DFT results

## rhombohedral In₂Zn₃Te₆ (R3), free holes
r2SCAN + spin-orbit coupling results
remark: The undoped crystal's own electrons and holes change the coefficient by 10 μV/K or more up to 10¹⁸ per cm³ at 900 K, and the second set's often at heavier doping and lower temperature too. Those values hang on the gap, and on giving electrons and holes the same relaxation time. r2SCAN usually makes a gap too narrow. HSE06 gives these bands a gap of 1.25 eV
Seebeck coefficient α for a doping density of 1e+18/cm³ at 900 K: 596 μV K⁻¹
Seebeck coefficient α for a doping density of 1e+19/cm³ at 900 K: 429 μV K⁻¹
Seebeck coefficient α for a doping density of 1e+20/cm³ at 900 K: 237 μV K⁻¹
Seebeck coefficient α for a doping density of 1e+21/cm³ at 900 K: 82 μV K⁻¹

## CaZrTi2O7 (P-1)
r2SCAN results
E_hull: 0.0 meV atom⁻¹
energy of cohesion: 6.87 eV/atom
volumetric mass density: 4.44 g cm⁻³

## Sr₅HP₃O₁₂ apatite
r2SCAN results
energy offset between the first and second valence bands: 0.38 eV

## orthorhombic Al₂Se₃O₁₂ (Pbcn)
r2SCAN results
Vzz(Al): -0.65 ×10²¹ V/m²
(Vxx − Vyy)/Vzz at the Al site: 0.73
absolute value of the nuclear quadrupole coupling constant of aluminum: 2.32 MHz
max. NQR freq. (Al): 0.641 MHz

## monoclinic InPd₂Ca₈ (C2/m)
r2SCAN results
number of electrons in occupied 4d states per Pd atom: 9.7
mean energy of the filled palladium 4d states measured from the Fermi level: -2.99 eV
number of electrons in occupied 5s states per In atom: 1.7
mean energy of the filled indium 5s states measured from the Fermi level: -5.09 eV
number of electrons in occupied 5p states per In atom: 3.8
mean energy of the filled indium 5p states measured from the Fermi level: -1.10 eV

## rhombohedral CrCeBa₃S₆ (R3̄c)
r2SCAN+rVV10 results
E_hull: 0.0 meV atom⁻¹
energy of cohesion: 5.20 eV/atom
volumetric mass density: 4.63 g cm⁻³

## monoclinic CoTaTe₂ (P2₁/c), at p = 6 GPa
r2SCAN+D3(BJ) results
longest center-to-vertex distance in the Co coordination polyhedron: 2.830 Å
ΔV/V: -9.927 %

## orthorhombic Zn₈Cu₃Zr₃ (Immm)
r2SCAN results
ρλ product along the least favorable axis: 22.6 ×10⁻¹⁶ Ω m²

## orthorhombic MgCaB₁₄ (Imma), (011) slab, outermost layer CaB₂, subsurface 2 B
r2SCAN results
azimuthally averaged tensile surface stress: -1.0 N/m

## orthorhombic Fe₂B (Fddd), (111) slab, outermost layer Fe, subsurface 2 Fe
r2SCAN results
azimuthally averaged tensile surface stress: 1.8 N/m

## As2Te2Se (R-3m), temperature: 300
HSE06+D3 results
maximum directional lattice thermal conductivity κ_lat at T = 300 K (BTE with HSE06 force constants): 2.25 W/(m K)
mean phonon thermal conductivity κph at 300 K for isotopically pure material (Boltzmann transport, HSE06): 1.77 W/(m K)
relative weight of the four-phonon channel in the scattering of phonons that carry heat, from HSE06-based Boltzmann transport at 300 K: 11.1 %
thermal-conductivity-weighted median phonon mean free path at 300 K from HSE06 BTE calculations: 9.9 nm
lattice thermal conductivity along the a axis at 300 K from the Boltzmann transport equation with HSE06: 2.25 W/(m K)
lattice thermal conductivity κb at 300 K from HSE06 BTE calculations: 2.25 W/(m K)

## GaN, Mn-on-Ga substitution next to a Sc-on-Ga substitution
HSE06 results
E_bind (Mn_Ga•• + Sc_Ga× -> (Mn_Ga-Sc_Ga)••, energy released on pairing): 0.14 eV
E_bind (Mn_Ga• + Sc_Ga× -> (Mn_Ga-Sc_Ga)•, energy released on pairing): 0.14 eV
E_bind (Mn_Ga× + Sc_Ga× -> (Mn_Ga-Sc_Ga)×, energy released on pairing): 0.13 eV
E_bind (Mn_Ga′ + Sc_Ga× -> (Mn_Ga-Sc_Ga)′, energy released on pairing): 0.06 eV